DFT results

Task: estimate the r2SCAN with HSE06 band edges result for Ru on Zr's site in ZrO2 (P42/nmc) (remark: further charges may be stable).
Answer: photoluminescence linewidth at 300 K for recombination of a valence-band hole with the defect in charge state -1 0.68 eV

Q: What does hybrid DFT (HSE06) give for N on O's site in MgNb2O6 (Pbcn) (site 8d at 0.24 0.38 0.42) (remark: further charges may be stable)?
A: The PL FWHM (300 K, electron capture, initial charge 0) is 0.68 eV.

Task: estimate the r2SCAN+rVV10 with HSE06 band edges result for a Fᵢ center in PNF₂ (Cmc2₁).
Answer: PL FWHM (300 K, electron capture, initial charge 0) 0.90 eV

Task: estimate the r2SCAN+rVV10 with HSE06 band edges result for Ge on In's site in AgInGeTe4 (I-4).
Answer: photoluminescence linewidth at 300 K for recombination of a valence-band hole with the defect in charge state 0 0.28 eV

Q: What does r2SCAN with HSE06 band edges give for Mo on V's site in ScVO4 (Cmcm) (remark: further charges may be stable)?
A: The photoluminescence linewidth at 300 K for recombination of a valence-band hole with the defect in charge state 0 is 0.74 eV.

Q: What does r2SCAN with HSE06 band edges give for Co on Cd's site in Cd5OS4 (I-4m2) (site 4e at 0 0 0.22) (remark: further charges may be stable)?
A: The photoluminescence linewidth at 300 K for recombination of a valence-band hole with the defect in charge state 0 is 0.40 eV.

Task: estimate the r2SCAN+rVV10 with HSE06 band edges result for an Asᵢ center in As₂SO₆ (P2₁2₁2) (remark: further charges may be stable).
Answer: PL FWHM (300 K, electron capture, initial charge +1) 0.80 eV

Task: estimate the r2SCAN with HSE06 band edges result for an Al_Mg center in ordered Mg₀.₇₅Hg₀.₂₅S (Pmn2₁) (crystallographic site 2a located at 0, 0.17, 0) (remark: further charges may be stable).
Answer: photoluminescence linewidth at 300 K for recombination of a valence-band hole with the defect in charge state 0 0.51 eV